DFT results

With r2SCAN, we obtain for BaCoZnAs2 (Imma, No. 74) a unit-cell volume of 886.4 Å³, a number of formula units Z of 8 and a volume per atom of 22.16 Å³.
Calculations on barium metasilicate (Pnma, No. 62) with r2SCAN+rVV10 yield a volume of the conventional unit cell of 314.6 Å³ and a number of atoms in the cell of 20.
Calculations on copper(II) sulfide (P42/mmc, No. 131) with r2SCAN yield a cell volume V of 71.35 Å³ and a number of atoms in the cell of 4.
Calculations on TaW2 (Fd-3m, No. 227) with r2SCAN+rVV10 yield a unit-cell volume (Z = 8) of 413.9 Å³.
With r2SCAN, we obtain for Ta2SiGe (Cmmm) a cell volume (8 atoms) of 129.3 Å³.
Calculations on LiCoCrF6 (Cmmm, No. 65) with r2SCAN+U yield a unit-cell volume of 393.8 Å³ and a number of atoms in the cell of 36.
Calculations on LaPdIn2 (Cmcm) with PBE yield a cell volume of 388.6 Å³, a number of formula units Z of 4 and a volume per atom of 24.29 Å³.
With r2SCAN, we obtain for Rb2CdHf3O8 (R3m) a cell volume (hexagonal axes) of 747.6 Å³ and a number of formula units Z of 3.
With PBEsol, we obtain for Pb2SnCd2Te5 (R3m, No. 160) a cell volume V (hexagonal axes) of 902.7 Å³ and a number of formula units Z of 3.
Calculations on Bi14O14(TeO3)4TeSe2 (Fmm2, No. 42) with r2SCAN+rVV10 yield a conventional cell volume of 3209 Å³ and a number of atoms in the cell of 188.
With PBEsol, we obtain for Dy2IrNi (Fm-3m, No. 225) a unit cell volume of 297.3 Å³ and a number of atoms in the cell of 16.
Calculations on ScGaO3 (P63/mmc, No. 194) with r2SCAN yield a volume of the conventional unit cell of 109.9 Å³, a number of atoms in the cell of 10 and a volume per atom of 10.99 Å³.
Calculations on TlSrVO4 (P212121, No. 19) with r2SCAN yield a conventional cell volume (28 atoms) of 444.4 Å³.
With r2SCAN, we obtain for kesterite Ag2ZnGeS4 (I-4, No. 82) a unit cell volume of 343.8 Å³ and a number of atoms in the cell of 16.
Calculations on Lu5ScTaO12 (P1, No. 1) with r2SCAN yield a volume of the unit cell of 237.8 Å³ and a number of formula units Z of 1.
Calculations on Mn2Fe2B (Pbcm, No. 57) with r2SCAN yield a unit cell volume of 222.4 Å³ and a number of atoms in the cell of 20.